Simulation summary

With r2SCAN+rVV10, we obtain for TiMoCo2Ge2 (space group P-42c, #112) a magnetic moment of 0.00 μB per formula unit. Calculations on TaNF2 (space group P21/m) with r2SCAN+rVV10 yield a magnetic moment per formula unit of 0.00 μB. With r2SCAN, we obtain for CrRh2Ir4 (space group P-31m, #162) a total magnetization of 0.00 μB per formula unit. Calculations on M6C-type W3Fe3C with r2SCAN yield a total spin moment per formula unit of 7.65 μB.